According to DFT-HSE06, the (001) facet of GdAl22O34 (gadolinium aluminum oxide) (P-1, no. 2) (top layer 2 Al, then 8 O, from the bulk band edges) has a valence band maximum below the vacuum level of 3.28 eV.
According to r²SCAN+U, the Ca3Mn2Si3O12(110) surface (I4_1/a, no. 88) (top layer half a layer of O, then 3 O, from the bulk band edges) has a valence band maximum below the vacuum level of 5.81 eV.
At the DFT-HSE06 level, the orthorhombic DyFeO3(100) surface (top layer 2 O, then Dy, from the bulk band edges) (remark: 4f levels left out) shows a valence band maximum below the vacuum level of 6.88 eV.
At the DFT-r2SCAN level, the (010) facet of Zn3V2O8 (zinc vanadium oxide) (Cmce, no. 64) (top layer half a layer of ZnO2, then VO2, from the bulk band edges) shows a valence band maximum below the vacuum level of 7.74 eV.
At the DFT-r2SCAN level, the pyrite-type NiAs2(100) surface (Pa-3, no. 205) (no spin) shows a valence band maximum below the vacuum level of 4.93 eV.
At the DFT-HSE06 level, the (10-1) facet of Ca2LuRuO6 (calcium lutetium ruthenium oxide) (P2_1/c, no. 14) (top layer O, then O, O and Ca, from the bulk band edges) shows a valence band maximum below the vacuum level of 6.30 eV.
At the DFT-r2SCAN level, the (010) surface of MgSiP2 (Pna21) (ending in P over MgSi, from the bulk band edges) shows a valence band maximum below the vacuum level of 5.67 eV.
According to r²SCAN+U, the (110) facet of CrTiWO6 (chromium titanium tungsten oxide) (P4_2nm, no. 102) (top layer 3 O, then Cr2Ti2W2O6, from the bulk band edges) has a valence band maximum below the vacuum level of 6.18 eV.
At the DFT-HSE06 level, the Co2V2O5(SeO3)2(102) surface (P2_1/m, no. 11) (top layer O, then O, 3 O, O4Se, Co2V2O2 and Se, from the bulk band edges) shows a valence band maximum below the vacuum level of 7.16 eV.
At the DFT-r2SCAN level, the (001) surface of RuGa2 (Fddd) (ending in RuGa2 over RuGa2, from the bulk band edges) shows a valence band maximum below the vacuum level of 4.10 eV.
According to r²SCAN+rVV10, the (100) surface of sulvanite Cu3NbS4 (P-43m) has a valence band maximum below the vacuum level of 4.84 eV.
At the DFT-r2SCAN level, the (010) facet of BiTaO5 (bismuth tantalum oxide) (Cc, no. 9) shows a valence band maximum below the vacuum level of 6.82 eV.
At the DFT-HSE06 level, the (100) facet of Rb2MoS4 (rubidium molybdenum sulfide) (Pnma, no. 62) (top layer S, then Rb, from the bulk band edges) shows a valence band maximum below the vacuum level of 5.61 eV.
At the DFT-HSE06 level, the Ba3Se4I2(110) surface (C2/c, no. 15) (top layer I, then Se, from the bulk band edges) shows a valence band maximum below the vacuum level of 5.81 eV.
At the DFT-HSE06 level, the Sr3Ge2As4(010) surface (P2_1/c, no. 14) (top layer Sr2As, then As, from the bulk band edges) shows a valence band maximum below the vacuum level of 4.28 eV.
At the r²SCAN+rVV10 level, the (100) facet of Sr3BiN (strontium bismuth nitride) (Pm-3m, no. 221) (top layer half a layer of Sr2N, then SrBi, from the bulk band edges) shows a valence band maximum below the vacuum level of 2.05 eV.
According to r²SCAN+rVV10, the (103) surface of C9H7BrCuN3O2 (P-1) (ending in 2 H over CuH, from the bulk band edges) has a valence band maximum below the vacuum level of 4.48 eV.
At the DFT-HSE06 level, the (001) facet of KGdPdO3 (potassium gadolinium palladium oxide) (C2/m, no. 12) (top layer K, then O, from the bulk band edges) shows a valence band maximum below the vacuum level of 3.11 eV.
At the DFT-HSE06 level, the sulvanite Cu3VS4(110) surface (P-43m, no. 215) (top layer half a layer of Cu, then S, from the bulk band edges) shows a valence band maximum below the vacuum level of 5.20 eV.
According to r²SCAN+rVV10, the In2GeSe4(201) surface (C2/m, no. 12) (top layer Se, then Se and In, from the bulk band edges) has a valence band maximum below the vacuum level of 5.03 eV.
At the PBEsol+D3(BJ) level, a two-dimensional (2D) nanosheet of Sn3S4Se2 (C2/m, no. 12) (2 layers) shows a valence band maximum below the vacuum level of 6.17 eV.
According to DFT-HSE06, the CsLiBaP2O7(001) surface (P2_1/c, no. 14) (top layer Cs, then O, from the bulk band edges) has a valence band maximum below the vacuum level of 6.35 eV.
According to DFT-r2SCAN, the (100) facet of IrPtP4 (iridium platinum phosphide) (Pbca, no. 61) has a valence band maximum below the vacuum level of 5.56 eV.
According to DFT-HSE06, the hexagonal GeSb2Te4(10-14) surface (top layer half a layer of Ge, then Te, from the bulk band edges) has a valence band maximum below the vacuum level of 4.64 eV.
At the DFT-r2SCAN level, the (100) facet of SrCaTi2O6 (strontium calcium titanium oxide) (I-42m, no. 121) (10.8 Å film) shows a valence band maximum below the vacuum level of 6.52 eV.
At the DFT-r2SCAN level, the CuAl3P2Se2(001) surface (P-4m2, no. 115) (top layer half a layer of Cu, then Se, from the bulk band edges) shows a valence band maximum below the vacuum level of 4.82 eV.
Experimentally, FeSi2 (β, Cmce) has a surface ionisation energy of 4.71 eV (n-type epitaxial film, photoelectron threshold). At the DFT-r2SCAN level, the (001) facet of FeSi2 (iron silicide) (Cmce, no. 64) (top layer 2 Si, then 2 Fe, from the bulk band edges) shows a valence band maximum below the vacuum level of 4.92 eV.
According to r²SCAN+rVV10, the Ag2Al2Te3Se(110) surface (C2, no. 5) (top layer Se, then Al, from the bulk band edges) has a valence band maximum below the vacuum level of 5.54 eV.
At the DFT-r2SCAN level, the (10-11) facet of PdHfF6 (palladium hafnium fluoride) (R-3, no. 148) (top layer half a layer of Pd, then F, from the bulk band edges) shows a valence band maximum below the vacuum level of 8.41 eV.
At the HSE03 level, the (010) surface of InAl2As3 (Cc) (18.5 Å film) shows a valence band maximum below the vacuum level of 5.50 eV.
According to DFT-HSE06, the Cu2Al2TeSe3(001) surface (C2, no. 5) (top layer Se, then Al, from the bulk band edges) has a valence band maximum below the vacuum level of 6.00 eV.
At the DFT-HSE06 level, the (100) facet of Sr3V2O8 (strontium vanadium oxide) (C2, no. 5) (4.4 Å film) shows a valence band maximum below the vacuum level of 6.31 eV.